According to DFT (r2SCAN), ScSiZr in P-62m, No. 189 has a Sc 3d partial density of states at the Fermi level per eV per Sc atom of 0.78, a Zr 4d partial density of states at the Fermi level per eV per Zr atom of 1.10 and a Si 3p partial density of states at the Fermi level per eV per Si atom of 0.14.